DFT results

[PET-OMat-S (machine-learned potential)] Zr₈Rh₂FeNi (P422), 1:1 superlattice: enthalpy of formation = -0.40 eV per atom
[r2SCAN] Y₅ScAl₆ (Immm): ε1 at 633 nm = -0.51, ε″(633 nm) = 30
[r2SCAN] ScW2CoB3 (Cmcm), (130) surface: specific surface energy = 2.78 J m-2
[r2SCAN] LaIrSbO (P4/nmm), neutral Ir-on-La antisite, 32-atom cell, from the pure elements: defect formation energy = 6.98 eV
[r2SCAN] Y₂RhSn₂ (C2/m): volume-normalized absorption cross section of a small nanosphere in water (400–700 nm) = 16 μm²/μm³, volume-normalized absorption cross section of a small nanosphere in water (700–1350 nm) = 6.5 μm²/μm³
[PBEsol] La2CoIr3B4C2 (P42/nnm): DOS near EF (about ±0.4 eV) = 0.544 states/eV per atom, energy per atom referenced to the C222 atomic arrangement = 1.395 meV per atom
[vdW-DF-cx] Zr4Ta2SiC4 (C2/m), at 2 GPa: DOS near EF (about ±0.4 eV) = 0.335 states/eV per atom
[r2SCAN+rVV10] La₅IrS₄ (I4/mmm): volume-normalized absorption cross section of a small nanosphere in water (400–700 nm) = 21 μm²/μm³, volume-normalized absorption cross section of a small nanosphere in water (700–1350 nm) = 16 μm²/μm³
[HSE12s] ordered Hf₀.₅Ti₂.₅GaO (Amm2): computed band-gap energy = 0.00 eV
[WC] alpha-sodium vanadium trioxide(110) slab, 13.8 Å thin film (remark: doubtful: it includes the strain energy of another functional's geometry): specific surface energy = 0.31 J m-2
[HSE06] InSe₃ (P1): computed Eg (1L) = 0.94 eV
[r2SCAN] beta-TiFeH(001) slab (Pmma), terminated by half a plane of H over Ti: magnetic moment within the atomic spheres of the uppermost Ti atoms = 0.60 μB, magnetic moment within the atomic spheres of the uppermost Fe atoms = 2.02 μB